Ba$_6$Y$_2$Fe$_4$O$_{15}$ (P2/c) was studied in r2SCAN+U, where its unit cell volume equals 889.9 Å³ and its number of formula units Z equals 2.
Zn5S3Te2 (C2) was studied in hybrid DFT (HSE06), where its unit cell volume equals 464.6 Å³ and its number of formula units Z equals 2.
Ca$_4$PCl$_5$ (C2/m) was studied in MACE-MPA-0 (machine-learned potential), where its unit cell volume equals 575.4 Å³ and its number of atoms in the cell equals 20.
VMo$_7$PdAu$_3$ (C2/m) was studied in DFT (r2SCAN), where its unit cell volume (Z = 8) equals 1519 Å³.
Within DFT (r2SCAN), AlC (P6$_3$/mmc) is found to have a unit cell volume (Z = 2) of 45.36 Å³.
Within DFT-PBEsol, Ga$_2$AlAs$_2$Sb$_5$ (R3m) is found to have a cell volume (hexagonal axes, Z = 3) of 880.0 Å³.
Within PET-OMat-S (machine-learned potential), L21 YCu$_2$In is found to have a conventional cell volume (16 atoms) of 291.1 Å³.
Within DFT-PBEsol, CdTe (I4/m) is found to have a unit cell volume of 646.2 Å³ and a number of formula units Z of 8.
Within DFT-PBEsol, Pt2CuGe (Cmmm) is found to have a unit-cell volume (Z = 2) of 112.8 Å³.
Rb$_2$Zn$_2$O$_3$ (P2$_1$/c) was studied in DFT (r2SCAN), where its cell volume V (Z = 2) equals 221.1 Å³.
Rb$_2$NiVF$_6$ (Fm$\bar{3}$m) was studied in DFT (r2SCAN), where its unit cell volume (40 atoms) equals 559.2 Å³.
Zn2SnSiO6 (R3) was studied in vdW-DF, where its unit cell volume (hexagonal axes, 30 atoms) equals 319.6 Å³.
Within DFT (r2SCAN), BaCaNi$_3$Ge$_2$ (Pmma) is found to have a unit cell volume (14 atoms) of 280.1 Å³ and a volume per atom of 20.01 Å³.
Within hybrid DFT (HSE06), Ti$_2$ZnSn (P4/mmm) is found to have a volume of the conventional unit cell (4 atoms) of 68.89 Å³.
Within r2SCAN+D3(BJ), PtTaS$_2$Se$_2$ (C2/m) is found to have a unit-cell volume of 253.2 Å³ and a number of atoms in the cell of 12.
Within DFT (r2SCAN), BaGa$_2$SnSe$_6$ (P1) is found to have a unit cell volume (10 atoms) of 285.9 Å³ and a volume per atom of 28.59 Å³.